Simulation summary

| compound | space group | functional | mean clamped-ion dielectric constant | mean phonon thermal conductivity κ$_{ph}$ at a temperature of 300 K [W/m-K] | in-plane (⊥ c) lattice thermal conductivity at room temperature [W/m-K] | phonon thermal conductivity along the c-axis at room temperature [W/m-K] | isotropic average of the lattice thermal conductivity tensor at room temperature in the absence of isotopic disorder [W/m-K] | zero-frequency electronic refractive index (directional average) |
|---|---|---|---|---|---|---|---|---|
| rhombohedral KLi$_6$PO$_6$ | R-3m | GGA-PBEsol | 3.142 | 9.508 | 9.520 | 9.485 | 9.639 | 1.773 |